At the HSE06+SOC level, monoclinic SiAs (space group C2/m) shows a conductivity-to-relaxation-time ratio (undoped, most conductive direction, 900 K) of 0.0015 ×10¹⁸ per Ω m s, a σ2/τ (undoped, 900 K) of 0.0013 ×10¹⁸ per Ω m s and a σ/τ (no doping, third principal direction, T = 900 K) of 0.00067 ×10¹⁸ per Ω m s. At the r2SCAN+SOC level, TbRhSi3 (space group I4mm, No. 107) (remark: The undoped crystal's own electrons and holes change the coefficient by 10 μV/K or more up to 10²¹ per cm³ at 300 K, up to 10²¹ at 600 K and up to 10²¹ at 900 K, and the second set's often at heavier doping and lower temperature too. Those values hang on the overlap, and on giving electrons and holes the same relaxation time. In the DFT code and without spin-orbit coupling, HSE06 gives these bands no gap) shows an undoped conductivity σ divided by scattering time τ at room temperature of 390 ×10¹⁸ per Ω m s, an undoped conductivity σ divided by scattering time τ at 600 K of 390 ×10¹⁸ per Ω m s and an undoped conductivity σ divided by scattering time τ at 900 K of 400 ×10¹⁸ per Ω m s. According to HSE06+SOC, GaGeAsS (space group P3m1, No. 156) has an intrinsic a-axis conductivity normalised by the relaxation time τ at 900 K of 0.00070 ×10¹⁸ per Ω m s and an undoped electrical conductivity over relaxation time along the c axis at 900 K of 0.0014 ×10¹⁸ per Ω m s. At the HSE06+SOC level, Li5Pt2H9 (space group I4/mcm, No. 140) shows an undoped conductivity σ divided by scattering time τ at 600 K of 0.0029 ×10¹⁸ per Ω m s and an undoped conductivity σ divided by scattering time τ at 900 K of 0.061 ×10¹⁸ per Ω m s. According to HSE06+SOC, Ru2As3P (space group Pm, No. 6) has an undoped conductivity σ divided by scattering time τ at 600 K of 0.0018 ×10¹⁸ per Ω m s and an undoped conductivity σ divided by scattering time τ at 900 K of 0.054 ×10¹⁸ per Ω m s. At the r2SCAN+SOC level, TlYS2 (space group R-3m) shows an undoped conductivity σ divided by scattering time τ at 900 K of 0.00034 ×10¹⁸ per Ω m s. At the r2SCAN+SOC level, Ba2ZnBiAs (space group P2_1/m, No. 11) (remark: The undoped crystal's own electrons and holes change the coefficient by 10 μV/K or more up to 10¹⁸ per cm³ at 600 K and up to 10¹⁹ at 900 K, and the second set's often at heavier doping and lower temperature too. Those values hang on the gap, and on giving electrons and holes the same relaxation time. r2SCAN usually makes a gap too narrow. HSE06 gives these bands a gap of 0.57 eV) shows an undoped conductivity σ divided by scattering time τ at room temperature of 0.0015 ×10¹⁸ per Ω m s, an undoped conductivity σ divided by scattering time τ at 600 K of 0.18 ×10¹⁸ per Ω m s and an undoped conductivity σ divided by scattering time τ at 900 K of 1.1 ×10¹⁸ per Ω m s. According to HSE06+SOC, Ca3In2As4 (space group Pnnm, No. 58) has an intrinsic a-axis conductivity normalised by the relaxation time τ at 600 K of 0.00077 ×10¹⁸ per Ω m s, an intrinsic a-axis conductivity normalised by the relaxation time τ at 900 K of 0.018 ×10¹⁸ per Ω m s, a relaxation-time-normalized electrical conductivity of the undoped crystal parallel to the b axis at 600 K of 0.00045 ×10¹⁸ per Ω m s, a relaxation-time-normalized electrical conductivity of the undoped crystal parallel to the b axis at 900 K of 0.011 ×10¹⁸ per Ω m s, an undoped electrical conductivity over relaxation time along the c axis at 600 K of 0.00066 ×10¹⁸ per Ω m s and an undoped electrical conductivity over relaxation time along the c axis at 900 K of 0.021 ×10¹⁸ per Ω m s. At the r2SCAN+SOC level, Zn2SnTe4 (space group P-42m) (remark: The undoped crystal's own electrons and holes change the coefficient by 10 μV/K or more up to 10¹⁹ per cm³ at 300 K, up to 10²⁰ at 600 K and up to 10²⁰ at 900 K, and the second set's often at heavier doping and lower temperature too. Those values, of which some even have their sign reversed, hang on the gap, and on giving electrons and holes the same relaxation time. r2SCAN usually makes a gap too narrow. HSE06 gives these bands a gap of 0.19 eV) shows an intrinsic a-axis conductivity normalised by the relaxation time τ at room temperature of 0.56 ×10¹⁸ per Ω m s, an intrinsic a-axis conductivity normalised by the relaxation time τ at 600 K of 2.4 ×10¹⁸ per Ω m s, an intrinsic a-axis conductivity normalised by the relaxation time τ at 900 K of 5.1 ×10¹⁸ per Ω m s, an undoped electrical conductivity over relaxation time along the c axis at room temperature of 0.65 ×10¹⁸ per Ω m s, an undoped electrical conductivity over relaxation time along the c axis at 600 K of 2.3 ×10¹⁸ per Ω m s and an undoped electrical conductivity over relaxation time along the c axis at 900 K of 4.6 ×10¹⁸ per Ω m s. According to HSE06+SOC, Ca4Cu3Zn2P5 (space group P6_3/mmc, No. 194) has an undoped conductivity σ divided by scattering time τ at room temperature of 4.3e-05 ×10¹⁸ per Ω m s, an undoped conductivity σ divided by scattering time τ at 600 K of 0.034 ×10¹⁸ per Ω m s and an undoped conductivity σ divided by scattering time τ at 900 K of 0.40 ×10¹⁸ per Ω m s. At the r2SCAN+SOC level, thulium monobismuthide (TmBi) (space group Fm-3m, No. 225) (remark: The undoped crystal's own electrons and holes change the coefficient by 10 μV/K or more up to 10²¹ per cm³ at 300 K, up to 10²¹ at 600 K and up to 10²¹ at 900 K, and the second set's often at heavier doping and lower temperature too. Those values, of which some even have their sign reversed, hang on the overlap, and on giving electrons and holes the same relaxation time. r2SCAN can close a real gap. In the DFT code and without spin-orbit coupling, HSE06 gives these bands no gap) shows an undoped conductivity σ divided by scattering time τ at room temperature of 140 ×10¹⁸ per Ω m s, an undoped conductivity σ divided by scattering time τ at 600 K of 140 ×10¹⁸ per Ω m s and an undoped conductivity σ divided by scattering time τ at 900 K of 140 ×10¹⁸ per Ω m s. At the HSE06+SOC level, Sr4As2O (space group I4/mmm, No. 139) shows an intrinsic a-axis conductivity normalised by the relaxation time τ at 900 K of 0.00015 ×10¹⁸ per Ω m s and an undoped electrical conductivity over relaxation time along the c axis at 900 K of 4.5e-05 ×10¹⁸ per Ω m s. According to r2SCAN+SOC, SrCaZnSbP (space group Cmc21) (remark: The undoped crystal's own electrons and holes change the coefficient by 10 μV/K or more up to 10¹⁸ per cm³ at 600 K and up to 10¹⁹ at 900 K, and the second set's often at heavier doping and lower temperature too. Those values hang on the gap, and on giving electrons and holes the same relaxation time. r2SCAN usually makes a gap too narrow. HSE06 gives these bands a gap of 0.61 eV) has an undoped electrical conductivity over relaxation time along the c axis at room temperature of 0.0022 ×10¹⁸ per Ω m s, an undoped electrical conductivity over relaxation time along the c axis at 600 K of 0.14 ×10¹⁸ per Ω m s and an undoped electrical conductivity over relaxation time along the c axis at 900 K of 0.66 ×10¹⁸ per Ω m s. At the r2SCAN+SOC level, ZrGeTe3Se (space group Cmc2_1, No. 36) (remark: The undoped crystal's own electrons and holes change the coefficient by 10 μV/K or more up to 10¹⁸ per cm³ at 600 K and up to 10¹⁹ at 900 K, and the second set's often at heavier doping and lower temperature too. Those values hang on the gap, and on giving electrons and holes the same relaxation time. r2SCAN usually makes a gap too narrow. HSE06 gives these bands a gap of 0.84 eV) shows an intrinsic a-axis conductivity normalised by the relaxation time τ at room temperature of 3.4e-05 ×10¹⁸ per Ω m s, an intrinsic a-axis conductivity normalised by the relaxation time τ at 600 K of 0.025 ×10¹⁸ per Ω m s, an intrinsic a-axis conductivity normalised by the relaxation time τ at 900 K of 0.30 ×10¹⁸ per Ω m s, a relaxation-time-normalized electrical conductivity of the undoped crystal parallel to the b axis at room temperature of 2.2e-05 ×10¹⁸ per Ω m s, a relaxation-time-normalized electrical conductivity of the undoped crystal parallel to the b axis at 600 K of 0.013 ×10¹⁸ per Ω m s and a relaxation-time-normalized electrical conductivity of the undoped crystal parallel to the b axis at 900 K of 0.13 ×10¹⁸ per Ω m s. At the r2SCAN+SOC level, Cu2HgGeTe2S2 (space group Fmm2, No. 42) (remark: The undoped crystal's own electrons and holes change the coefficient by 10 μV/K or more up to 10²⁰ per cm³ at 300 K, up to 10²⁰ at 600 K and up to 10²¹ at 900 K, and the second set's often at heavier doping and lower temperature too. Those values, of which some even have their sign reversed, hang on the overlap, and on giving electrons and holes the same relaxation time. r2SCAN can close a real gap. HSE06 gives these bands a gap of 0.40 eV) shows an undoped conductivity σ divided by scattering time τ at room temperature of 2.4 ×10¹⁸ per Ω m s, an undoped conductivity σ divided by scattering time τ at 600 K of 4.5 ×10¹⁸ per Ω m s and an undoped conductivity σ divided by scattering time τ at 900 K of 7.8 ×10¹⁸ per Ω m s. At the HSE06+SOC level, Ge5Se4S (space group C2/m, No. 12) shows an undoped conductivity σ divided by scattering time τ at room temperature of 0.095 ×10¹⁸ per Ω m s, an undoped conductivity σ divided by scattering time τ at 600 K of 1.1 ×10¹⁸ per Ω m s and an undoped conductivity σ divided by scattering time τ at 900 K of 3.4 ×10¹⁸ per Ω m s. According to HSE06+SOC, OsPS (space group P2_1/c, No. 14) has a conductivity-to-relaxation-time ratio (undoped, most conductive direction, 900 K) of 0.0012 ×10¹⁸ per Ω m s, a σ2/τ (undoped, 900 K) of 0.00081 ×10¹⁸ per Ω m s and a σ/τ (no doping, third principal direction, T = 900 K) of 0.00043 ×10¹⁸ per Ω m s. At the HSE06+SOC level, 3R-tungsten(IV) sulfide (space group R3m, No. 160) shows an intrinsic a-axis conductivity normalised by the relaxation time τ at 900 K of 0.0011 ×10¹⁸ per Ω m s and an undoped electrical conductivity over relaxation time along the c axis at 900 K of 0.00080 ×10¹⁸ per Ω m s. At the r2SCAN+SOC level, Zn2SiTe4 (space group I-42m) shows an intrinsic a-axis conductivity normalised by the relaxation time τ at 900 K of 0.0019 ×10¹⁸ per Ω m s and an undoped electrical conductivity over relaxation time along the c axis at 900 K of 0.0018 ×10¹⁸ per Ω m s. According to HSE06+SOC, Y4N2Te2S (space group C2/m, No. 12) has a conductivity-to-relaxation-time ratio (undoped, most conductive direction, 900 K) of 0.0020 ×10¹⁸ per Ω m s, a σ2/τ (undoped, 900 K) of 0.00038 ×10¹⁸ per Ω m s and a σ/τ (no doping, third principal direction, T = 900 K) of 0.00016 ×10¹⁸ per Ω m s. According to HSE06+SOC, antifluorite Mg2Sn (space group Fm-3m) has an undoped conductivity σ divided by scattering time τ at room temperature of 1.1 ×10¹⁸ per Ω m s, an undoped conductivity σ divided by scattering time τ at 600 K of 3.9 ×10¹⁸ per Ω m s and an undoped conductivity σ divided by scattering time τ at 900 K of 8.5 ×10¹⁸ per Ω m s. At the r2SCAN+SOC level, FeP4 (space group C2221) (remark: The undoped crystal's own electrons and holes change the coefficient by 10 μV/K or more up to 10¹⁸ per cm³ at 900 K, and the second set's often at heavier doping and lower temperature too. Those values hang on the gap, and on giving electrons and holes the same relaxation time. r2SCAN usually makes a gap too narrow. HSE06 gives these bands a gap of 1.81 eV) shows an intrinsic a-axis conductivity normalised by the relaxation time τ at 600 K of 0.00028 ×10¹⁸ per Ω m s, an intrinsic a-axis conductivity normalised by the relaxation time τ at 900 K of 0.018 ×10¹⁸ per Ω m s, a relaxation-time-normalized electrical conductivity of the undoped crystal parallel to the b axis at 600 K of 0.00017 ×10¹⁸ per Ω m s, a relaxation-time-normalized electrical conductivity of the undoped crystal parallel to the b axis at 900 K of 0.012 ×10¹⁸ per Ω m s, an undoped electrical conductivity over relaxation time along the c axis at 600 K of 0.00034 ×10¹⁸ per Ω m s and an undoped electrical conductivity over relaxation time along the c axis at 900 K of 0.024 ×10¹⁸ per Ω m s. At the r2SCAN+SOC level, Cu2TeSe3 (space group Cc, No. 9) (remark: The undoped crystal's own electrons and holes change the coefficient by 10 μV/K or more up to 10¹⁹ per cm³ at 600 K and up to 10²⁰ at 900 K, and the second set's often at heavier doping and lower temperature too. Those values hang on the gap, and on giving electrons and holes the same relaxation time. r2SCAN usually makes a gap too narrow. HSE06 gives these bands a gap of 0.97 eV) shows a conductivity-to-relaxation-time ratio (undoped, most conductive direction, 300 K) of 0.00063 ×10¹⁸ per Ω m s, a conductivity-to-relaxation-time ratio (undoped, most conductive direction, 600 K) of 0.13 ×10¹⁸ per Ω m s, a conductivity-to-relaxation-time ratio (undoped, most conductive direction, 900 K) of 1.0 ×10¹⁸ per Ω m s, a σ2/τ (undoped, 300 K) of 0.00051 ×10¹⁸ per Ω m s, a σ2/τ (undoped, 600 K) of 0.099 ×10¹⁸ per Ω m s and a σ2/τ (undoped, 900 K) of 0.75 ×10¹⁸ per Ω m s. At the r2SCAN+SOC level, NaBa4CuO4(CO3)2 (space group I-42m) shows an intrinsic a-axis conductivity normalised by the relaxation time τ at 900 K of 0.0011 ×10¹⁸ per Ω m s and an undoped electrical conductivity over relaxation time along the c axis at 900 K of 5.7e-07 ×10¹⁸ per Ω m s.